DFT results

hexagonal AlO3Sb (space group P6322, hexagonal)
functional: r2SCAN+rVV10
barrier to sliding: 3.26 meV/Å²
barrier to sliding, at the harder gap if there are two: 3.26 meV/Å²

triclinic Sb7Se17Ti4 (space group P1, triclinic)
functional: r2SCAN+D4
barrier to sliding: 0.48 meV/Å²
barrier to sliding, at the harder gap if there are two: 0.48 meV/Å²

rhombohedral CGd2 (space group R-3m, rhombohedral)
functional: vdW-DF-cx
barrier to sliding: 5.22 meV/Å²
barrier to sliding, at the harder gap if there are two: 5.22 meV/Å²

trigonal S2Si (space group P-31c, trigonal)
functional: r2SCAN+D4
barrier to sliding: 0.11 meV/Å²
barrier to sliding, at the harder gap if there are two: 0.11 meV/Å²

trigonal I3La4P2 (space group P-3m1, trigonal)
functional: r2SCAN+D4
barrier to sliding: 0.91 meV/Å²
barrier to sliding, at the harder gap if there are two: 0.91 meV/Å²

rhombohedral H3K8O (space group R-3m, rhombohedral)
functional: r2SCAN+rVV10
barrier to sliding: 0.19 meV/Å²
barrier to sliding, at the harder gap if there are two: 0.19 meV/Å²

orthorhombic SnTe (space group Pnma, orthorhombic)
functional: r2SCAN+rVV10
barrier to sliding: 5.19 meV/Å²
barrier to sliding, at the harder gap if there are two: 5.19 meV/Å²

CrBr3 (space group R-3)
functional: r2SCAN+rVV10
barrier to sliding: 1.06 meV/Å²
barrier to sliding, at the harder gap if there are two: 1.06 meV/Å²